Formula; Space group; System; Theory; Remark; Result; expt.
CaPd2Zn2; I4/mmm; -; DFT-r2SCAN; -; "interband ε2 (3 eV) 7.7; interband ε2 (5 eV) 4.0"; -
SnZr4C2S; P-6m2; -; DFT-r2SCAN; -; "field gradient Vzz (Sn) -31.9 ×10²¹ V/m²; field gradient's asymmetry (Sn) 0.00; field gradient Vzz (C) 0.31 ×10²¹ V/m²; field gradient's asymmetry (C) 0.00; field gradient Vzz (S) 2.62 ×10²¹ V/m²; field gradient's asymmetry (S) 0.00"; -
Sn2IrCa; Cmcm; -; the bands' velocities (r2SCAN, with PBEsol's spin-orbit correction); -; plasma energy in r2SCAN 3.72 eV; -
half-Heusler NiMnSb; -; -; revPBE; -; net magnetic moment 1.3 μB per atom; saturation moment per atom 1.28 μB (C1b)
Sr3MgOs2O9; P-3m1; -; DFT-r2SCAN; -; mean electron effective mass 2.30 electron masses; -
MnNb2O6; C2/m; -; DFT-HSE06; -; sizes of the largest moments within atomic spheres (Mn) 4.21 μB; -
Pb3S2Te; C2/c; -; DFT-HSE06; -; "lattice constant a 7.488 Å; lattice constant b 13.22 Å; lattice constant c 7.537 Å; density 7.693 g/cm³; mean distance to the nearest neighbour 2.965 Å; β of the conventional cell 109.8 °"; -
PtRh2Ru2; P-3m1; -; DFT-r2SCAN; -; "mean Bader charge (Ru) 0.09 e; mean Bader charge (Rh) 0.00 e; mean Bader charge (Pt) -0.19 e"; -
Sn4In3CaBa2; P-4m2; -; DFT-r2SCAN; -; "electrons per atom (filled shells, Sn 5s) 1.5; band centre from the Fermi level (filled shells, Sn 5s) -7.09 eV; electrons per atom (filled shells, Sn 5p) 3.0; band centre from the Fermi level (filled shells, Sn 5p) -2.42 eV"; -
1T-PtSe2; P-3m1; -; r2SCAN+rVV10; -; "field gradient Vzz (Se) -7.28 ×10²¹ V/m²; field gradient's asymmetry (Se) 0.00"; -
GaCrIrO6; P42nm; -; DFT-HSE06; -; "sizes of the largest moments within atomic spheres (Cr) 2.21 μB; sizes of the largest moments within atomic spheres (Ir) 0.35 μB; sizes of the largest moments within atomic spheres (O) 0.17 μB"; -
HfNi2Si3; P-4m2; -; DFT-r2SCAN; -; density of states within about 0.2 eV of the Fermi level 0.297 states/eV per atom; -
SnHf3B; Cmcm; -; DFT-r2SCAN; -; "elastic constant (C44) 91.9 GPa; elastic constant (C55) 93.5 GPa; elastic constant (C66) 108 GPa"; -
olivine-type SnMg2S4; -; N incorporated on the S sublattice (N_{S}), 4c site (0.41, 0.25, 0.3), most favorable growth conditions for this defect; r2SCAN with HSE06 band edges; -; formation energy with Fermi level in mid gap 2.76 eV; -
9R-BaSiO3; -; Fe incorporated on the Si sublattice (Fe_{Si}); r2SCAN, against HSE06's band edges; -; "defect's donor level, below the conduction-band bottom 4.43 eV; defect's acceptor level, above the valence-band top 1.06 eV; defect's deepest level, from the nearer band edge 2.03 eV"; -
AsTeS2; P1; -; rVV10; without LO-TO splitting; highest zone-center phonon frequency 334 cm⁻¹; -
AgHf; P4/nmm; -; r2SCAN+SOC; -; formation energy -0.1 eV per atom; -
Li2O; Fm-3m; +1.5% uniaxial strain along [111]; DFT (LDA); -; mean electron effective mass 0.50 electron masses; -
V2CaO4; P2_1/c; -; r2SCAN+U; -; "rms displacement along one axis at 298 K (Ca) 0.069 Å; rms displacement along one axis at 298 K (V) 0.057 Å; rms displacement along one axis at 298 K (O) 0.068 Å"; -
KAlB4H16; Fddd; mobile holes (h⁺); HSE06 + spin-orbit coupling; -; "highest power factor over relaxation time (300 K) 11 ×10¹⁰ W/(m K² s); highest power factor over relaxation time (600 K) 17 ×10¹⁰ W/(m K² s); highest power factor over relaxation time (900 K) 19 ×10¹⁰ W/(m K² s)"; -
Mg2GeO4; Imma; -; r2SCAN shifted to the HSE06 gap; -; "refractive index at long wavelengths 1.74; electronic permittivity 3.04; refractive index at 589 nm 1.76; birefringence at long wavelengths 0.035; birefringence at 589 nm 0.037; Abbe number 53"; Mg2GeO4 (spinel, Fd-3m): refractive index 1.768 (at 589 nm)
NpMg2Rb3S6; C2/m; -; r2SCAN+rVV10; -; "electron mass (along b) 3.6 m_e; electron mass (along a) 8.9 m_e"; -
GaMgScY; F-43m; -; DFT-r2SCAN; -; "interband ε2 (3 eV) 14; interband ε2 (5 eV) 8.4"; -
SrN2O6; Pa-3; electrons as charge carriers; r2SCAN + spin-orbit coupling; The electrons are so heavy that they may hop rather than move in bands, which the calculation assumes; "highest power factor over relaxation time (300 K) 6.1 ×10¹⁰ W/(m K² s); highest power factor over relaxation time (600 K) 4.8 ×10¹⁰ W/(m K² s); highest power factor over relaxation time (900 K) 4.3 ×10¹⁰ W/(m K² s)"; -
Pb3SeTe2; Pmmn; -; DFT-HSE06; -; calculated band gap 0.9 eV; -
C10H10Cl2O3; P2_1; -; r2SCAN+rVV10; -; "electrons per atom (filled shells, C 2p) 2.7; band centre from the valence band top (filled shells, C 2p) -4.78 eV; electrons per atom (filled shells, H 1s) 0.6; band centre from the valence band top (filled shells, H 1s) -5.36 eV; electrons per atom (filled shells, O 2p) 4.7; band centre from the valence band top (filled shells, O 2p) -3.58 eV"; -
La8RuIrPt2; P2/m; -; DFT-r2SCAN; -; "nearest neighbours (La–Ru) 2.83 Å; nearest neighbours (La–Ir) 2.87 Å; nearest neighbours (La–Pt) 2.89 Å"; -
Ni2Fe; C2/m; -; DFT-r2SCAN; -; calculated band gap 0.0 eV; -
Au2Hf; P6/mmm; -; PET-OMat-S (machine-learned potential); -; lowest optical phonon at the zone centre (negative if imaginary) 44.32 cm⁻¹; -
LaAl3; Cmcm; -; DFT-r2SCAN; -; "width of hyperbolic range 0.00 eV; mean interband ε2 from 800 to 2500 nm 45"; -
CuYCaSi3; Fmmm; -; DFT-r2SCAN; -; "wavelength (dip in reflectance) 430 nm; reflectance (dip in reflectance) 39 %"; -
SnZnV4C2; P-6m2; -; DFT-PBEsol; -; volume 12 Å³ per atom; -